Simulation summary

AgCuSnSe₄ (space group Imma, #74) was studied in DFT-r2SCAN, where its Ag 4d electron count per atom (filled states) equals 9.7, its silver 4d band centre (filled states only, Fermi level at zero) equals -3.90 eV, its Cu 3d electron count per atom (filled states) equals 9.5, its copper 3d band centre (filled states only, Fermi level at zero) equals -3.07 eV, its Sn 5s electron count per atom (filled states) equals 1.3 and its tin 5s band centre (filled states only, Fermi level at zero) equals -7.94 eV.

Within DFT-r2SCAN, CrTaF₆ (space group I4/mmm, #139) is found to have a magnetic moment of 0.0 μB per atom.

Within SevenNet-0 (machine-learned potential), MgB₂SiN₄ (space group I4̄2m, #121) is found to have a frequency of the lowest Γ-point optical mode (negative values denote imaginary frequencies) of 317.1 cm-1.

LiIn2S3I (space group Cm) was studied in DFT-HSE06, where its calculated minimum direct energy gap equals 2.28 eV, its calculated band-gap energy (incl. SOC) equals 2.17 eV and its calculated lowest direct energy gap with spin–orbit effects equals 2.17 eV.

Within DFT-r2SCAN, Dy₂Ni₂In (space group Cmmm, #65) is found to have a zz component of the Ni electric-field-gradient tensor in its principal axis system of 5.50 ×10²¹ V/m², a Ni-site field-gradient asymmetry parameter of 0.58, a magnitude of C_Q(Ni) of 21.5 MHz, a highest nuclear quadrupole resonance frequency of nickel of 11.4 MHz, a zz component of the In electric-field-gradient tensor in its principal axis system of -12.5 ×10²¹ V/m² and an In-site field-gradient asymmetry parameter of 0.25.

Within r2SCAN+rVV10, Na₂CuHgCl₆ (space group P1, #1) is found to have a m_e* at 13° from b of 7.8 m0 and an electron effective mass at 19° from [011̄] of 37 m0.

Fe₃Al (triiron aluminide) (space group I4/mmm, #139) was studied in DFT-r2SCAN, where its Fe 3d electron count per atom (filled states) equals 6.8, its iron 3d band centre (filled states only, Fermi level at zero) equals -2.64 eV, its Al 3p electron count per atom (filled states) equals 2.7 and its aluminum 3p band centre (filled states only, Fermi level at zero) equals -3.79 eV.

SrSnSe₂ (space group Cm, #8) was studied in r2SCAN+rVV10 (remark: has imaginary modes), where its wavenumber of the most imaginary phonon mode equals -65 cm-1, its highest phonon frequency ω_max equals 188 cm-1 and its zone-center wavenumber ν_LO of the highest longitudinal mode equals 188 cm-1.

Within DFT-r2SCAN, Mg₃Rh₂Au (space group P4/mmm, #123) is found to have a Rh 4d electron count per atom (filled states) of 8.9, a rhodium 4d band centre (filled states only, Fermi level at zero) of -1.86 eV, an Au 5d electron count per atom (filled states) of 9.8 and a gold 5d band centre (filled states only, Fermi level at zero) of -5.09 eV.

Within DFT-r2SCAN, Sc₄Ru₃Ir (space group I4/mmm, #139) is found to have a L* value of 70, an a* coordinate in CIELAB color space of -4, a CIELAB b* of 1 and a CIELAB chroma C* of 4.

Within r2SCAN+rVV10, ZrRuF₈ (space group P1̄, #2) is found to have a density of 4.36 g/cm3, a formation energy ΔE_cp relative to the most competing phases of 37 meV/atom and an atomisation energy per atom of 4.96 eV atom⁻¹.

Within r2SCAN+D3(BJ), C3Cl3N3 (space group C2/c) (at 8 GPa) is found to have an electron effective mass of 2.65 m0.

Within r2SCAN+rVV10 with HSE06 band edges, PdS(001)/Ge(100) is found to have a valence band lineup (PdS measured from Ge) of -0.92 eV and a conduction band lineup (PdS measured from Ge) of -0.71 eV.

Substitutional vanadium on the magnesium site in SrMg₃TiN₄ (space group I4₁/a, #88) (crystallographic site 16f, atomic coordinates (0.02, 0.41, 0.06)) was studied in r2SCAN with HSE06 band edges, where its zero-phonon line energy E_ZPL for capture of an electron by the defect with charge +3 equals 1.88 eV, its Franck–Condon relaxation energy on electron trapping by the +3 charge state equals 0.64 eV, its average phonon energy ⟨ħω⟩ for electron trapping at a defect of charge +3 equals 79 meV, its lower limit of the Huang-Rhys parameter for electron capture at q = +3 equals 8.2, its classical barrier for nonradiative electron capture in the +3 charge state equals 0.59 eV and its peak photon energy emitted if electron capture by the +3 charge state is radiative equals 1.24 eV.

BaCaZnTe₃ (space group Cmcm, #63) (under +6.75% shear between [001] and [100]) was studied in DFT-r2SCAN, where its frequency of the lowest Γ-point optical mode (negative values denote imaginary frequencies) equals 29.21 cm-1, its one-third of the trace of the high-frequency dielectric tensor equals 6.417 and its direction-averaged n(0) equals 2.533.

BaCu₂(TeO₃)₂Cl₂ (space group P2₁, #4) was studied in r2SCAN shifted to the HSE06 gap, where its refractive index at 589 nm for light polarized along b equals 1.97, its RI at 589 nm (21° from the c axis) equals 1.97 and its 589 nm refractive index along an indicatrix axis inclined at 29° to a equals 2.00.

Within r2SCAN + spin-orbit coupling, electrons in Ba₃Ir(CN)₃ (space group P6₃/m, #176) (remark: The undoped crystal's own electrons and holes change the coefficient by 10 μV/K or more up to 10¹⁸ per cm³ at 600 K and up to 10¹⁹ at 900 K, and the second set's often at heavier doping and lower temperature too. Those values hang on the gap, and on giving electrons and holes the same relaxation time. r2SCAN usually makes a gap too narrow. HSE06 gives these bands a gap of 1.15 eV) is found to have a S (300 K, doping 1e+18 cm⁻³) of -446 μV/K, a S (300 K, doping 1e+19 cm⁻³) of -253 μV/K, a S (300 K, doping 1e+20 cm⁻³) of -96 μV/K and a S (300 K, doping 1e+21 cm⁻³) of -20 μV/K.

Within r2SCAN+rVV10, CsRbP₃ (space group Fmmm, #69) is found to have a density-of-states mass of conduction electrons of 1.2 m0, a N_c at 300 K of 3.3e+19 per cm³, an energy offset of the second conduction band from the first of 0.27 eV, an effective mass of holes of 0.84 m0, a hole DOS mass m_dh of 0.86 m0 and a 300 K effective density of valence-band states N_V of 2e+19 per cm³.

ZrTi₃Rh₂ (space group P4mm, #99) was studied in DFT-r2SCAN, where its ħω_p (intraband, unscreened) equals 3.55 eV, its unscreened plasma energy (minimum over polarisation directions) equals 2.61 eV, its lowest plasmon frequency equals 9.73 eV, its solar absorptance at zero transmittance equals 39 %, its daylight transmittance of a 10 nm film equals 14 % and its spectral extent of optical hyperbolicity equals 0.00 eV.

Within DFT-r2SCAN, Li₂AlO(BO₃) (space group P2₁/c, #14) (calculated at 600 K) is found to have a lattice component of thermal conductivity (κ_l) of 3.9 W/(m·K), a k_L (no isotope scattering) of 3.9 W/(m·K), a lattice thermal conductivity κ_L for 100 nm grains of 3.2 W/(m·K), a thermal diffusivity of the lattice of 1.1 mm²/s, a C_V of 3.49 MJ/(m³ K) and a heat-capacity-weighted anharmonic linewidth (% of frequency) of 4.8.

Sr₂InPbP (space group P2₁/m, #11) was studied in r2SCAN+rVV10, where its Drude plasma frequency equals 0.51 eV, its rms band velocity at the Fermi level equals 3.09 ×10⁵ m/s, its ρ_0λ product equals 713 ×10⁻¹⁶ Ω m², its lowest Drude plasma frequency equals 0.26 eV, its plasma frequency along the direction where it is highest equals 0.79 eV and its product of bulk resistivity and mean free path (ρ_0λ) along the optimal axis equals 363 ×10⁻¹⁶ Ω m².

Within DFT-r2SCAN, Na2Au3TlAs2 (space group R-3m) is found to have a volume of 24 Å^3/atom.

Within DD-RSH-CAM, Cd on S's site in Mg5CdS6 (space group C2/m) (site 4i at 0.24 0 0.76) (remark: further charges may be stable) is found to have a (-2/-1) charge transition level above the VBM of 3.60 eV and a (-2/-1) charge transition level below the CBM of 0.09 eV.

double perovskite LiLa₂NbO₆ was studied in DFT-r2SCAN, where its frequency of the lowest Γ-point optical mode (negative values denote imaginary frequencies) equals 69.44 cm-1, its one-third of the trace of the high-frequency dielectric tensor equals 4.588 and its direction-averaged n(0) equals 2.142.